Computed values

crystal  symmetry  case  theory  result
D022 Pd3Nb  -  at 4 GPa  WC  density of states within about 0.2 eV of the Fermi level 0.472 states/eV per atom; mean Fermi velocity 4.556 10⁵ m/s
Hf2NbMo3  R-3m  -  r2SCAN  states at Fermi level with spin-orbit coupling 0.53 per eV per atom
monoclinic Sn4AgAuPd2  P2/m, No. 10  neutral Sn-site vacancy (next to 2 Ag, 1 Au and 3 Pd), 32-atom cell  PBEsol  density of states within about 0.4 eV of the Fermi level 0.418 states/eV per atom
tetragonal ZnPtRhNb  I-4m2, No. 119  -  r2SCAN  states at the Fermi level per eV per atom of its element (Nb 4d) 0.79; states at the Fermi level per eV per atom of its element (Rh 4d) 0.27; states at the Fermi level per eV per atom of its element (Pt 5d) 0.17; states at the Fermi level per eV per atom of its element (Zn 3d) 0.007
monoclinic ZnCaSi2O6  C2/c, No. 15  -  r²SCAN shifted to the HSE06 gap  onset of direct absorption at 1 per μm 6.38 eV; calculated onset above band gap 0.34 eV; onset of direct absorption at 10 per μm 7.71 eV; direct absorption at 589 nm 0.00 per μm; efficiency of an ideal solar cell 0.5 μm thick by direct absorption 0.0 %
tetragonal LaB2C2(001)  P4/mbm, No. 127  a half-occupied layer of La termination above B2C2  r2SCAN  surface energy 1.5 J/m²
orthorhombic SrBaSiO4  Pnma, No. 62  -  PBEsol, at the ground state's structure  estimated depth of Ce³⁺'s 5d level below the conduction band 1.16 eV
tetragonal AlIn2AuBa  I4mm, No. 107  -  r2SCAN  calculated band gap 0.0 eV